Computed values

compound & space group & case & functional & electron work function [eV] \\
\hline
Na$_{14}$LiBa$_{14}$N$_6$ (sodium lithium barium nitride) & Fm$\bar{3}$m & (100)-oriented surface, outermost layer 4 Na, subsurface Ba, 4 Na and 4 Na & r²SCAN & 2.57 \\
Zr$_4$CoN$_2$ (zirconium cobalt nitride) & Cmcm & (021)-oriented surface & r²SCAN & 3.24 \\
(111) intermetallic MgZrPt$_2$ surface & Fm$\bar{3}$m & outermost layer Pt, subsurface Zr & r²SCAN & 4.58 \\
Sc5SbTe5 & C2/m & (010) surface, ending in Sc5SbTe5 over Sc5SbTe5 & r2SCAN+rVV10 & 3.79 \\
Ru2Ir & P-3m1 & (10-10) surface, 7.0 Å film & v2-sregTM & 5.08 \\
(112) intermetallic La$_2$Pd$_4$InSn$_3$ surface & P$\bar{4}$m2 & outermost layer PdSn, subsurface La$_2$Pd$_2$InSn & r²SCAN & 3.89 \\
(101) L10 iron palladium surface & - & - & r²SCAN & 4.61 \\
(010) intermetallic Mn$_4$GaAl surface & P$\bar{1}$ & outermost layer Ga, subsurface Mn & r²SCAN & 4.38 \\
(100) CuSi$_{15}$B$_8$P$_8$ surface & C2 & - & r²SCAN & 4.91 \\
Tm-123 (TmBCO) & - & (011)-oriented surface, outermost layer half a layer of Ba, subsurface Cu & r²SCAN & 3.91 \\
TaP (tantalum phosphide) & I4$_1$md & (103)-oriented surface, outermost layer P, subsurface TaP & r²SCAN & 4.90 \\
Eu8In3 & P-1 & (010) surface, ending in half a plane of Eu over Eu2In & r²SCAN & 2.67 \\
MnCoCuGe$_2$ (manganese cobalt copper germanide) & Pmma & (013)-oriented surface & PBEsol & 4.75 \\
(201) Sr$_2$Ni$_2$GeP surface & P2$_1$ & spin polarisation off & r²SCAN & 3.42 \\
(101) β-zirconium monosilicide surface & - & - & r²SCAN & 4.13 \\
(011) intermetallic La$_2$Pd$_3$Hg$_5$ surface & Ibam & - & r²SCAN & 3.59 \\